Computed values

formula & space group & method & result \\
\hline
VHf2S2Se4 & #156 & r2SCAN+D3(BJ) & cell volume (Z = 1) 204.4 Å³ \\
Pa2N3F & #132 & DFT (r2SCAN) & cell volume 163.2 Å³; number of atoms in the cell 12 \\
MgBiO3 & #14 & DFT (r2SCAN) & cell volume 256.0 Å³; number of formula units Z 4; volume per atom 12.80 Å³ \\
ZnSnSb2 & I-42d & WC & cell volume 510.5 Å³; number of atoms in the cell 16 \\
cubic Laves phase Co2Ta & - & PBE0 & cell volume (Z = 8) 326.4 Å³ \\
ordered Hg0.2Zn0.8S0.2Te0.8 & #160 & PBEsol+D3(BJ) & cell volume (hexagonal axes) 783.1 Å³; number of atoms in the cell 30; volume per atom 26.10 Å³ \\
Mg2SnPBr3 & P4/nmm & r2SCAN+rVV10 & cell volume (Z = 2) 383.6 Å³; volume per atom 27.40 Å³ \\
B20 NiSi & - & DFT (PBE) & cell volume (8 atoms) 92.25 Å³; volume per atom 11.53 Å³ \\
Pb7O7BBr3 & #15 & r2SCAN+rVV10 & cell volume (Z = 8) 3023 Å³ \\
Lu2MgSiO6 & #148 & WC & cell volume (hexagonal axes, Z = 3) 304.5 Å³ \\
AcOI & P4/nmm & r2SCAN+D4 & cell volume (Z = 2) 166.8 Å³; volume per atom 27.80 Å³ \\
ordered Sr4Te2.5Se0.5 & #12 & DFT (PBEsol) & cell volume (28 atoms) 1077 Å³ \\
AgFeHf2 & #123 & DFT (r2SCAN) & cell volume 71.12 Å³; number of formula units Z 1; volume per atom 17.78 Å³ \\
AgCu & Pm-3m & SCAN & cell volume 28.41 Å³; number of atoms in the cell 2 \\
Al5Rh & #189 & DFT (LDA) & cell volume 87.98 Å³; number of formula units Z 1 \\
NiGaInScO6 & #146 & PET-OMat-S (machine-learned potential) & cell volume (hexagonal axes, 30 atoms) 336.8 Å³ \\
Ag23S8Br8Cl & Pm & r2SCANh & cell volume 884.4 Å³; number of atoms in the cell 40; volume per atom 22.11 Å³ \\
MoSi2-type Al2Fe & #139 & DFT (r2SCAN) & cell volume 75.90 Å³; number of formula units Z 2 \\
Al2MgSiO6 & #148 & DFT (PBEsol) & cell volume (hexagonal axes) 269.3 Å³; number of atoms in the cell 30; volume per atom 8.976 Å³ \\
RuNi3Si4 & #6 & DFT (r2SCAN) & cell volume (Z = 1) 98.56 Å³ \\
AuPt & #187 & DFT (PBEsol) & cell volume 32.00 Å³; number of formula units Z 1; volume per atom 16.00 Å³ \\
Zn5CdS3Se3 & #156 & PBEsol+D3 & cell volume 258.3 Å³; number of formula units Z 1 \\
In2SnS & I-42d & r2SCAN+rVV10 & cell volume (16 atoms) 488.5 Å³ \\
Pd2SrAs2 & #123 & DFT (r2SCAN) & cell volume (Z = 1) 101.2 Å³ \\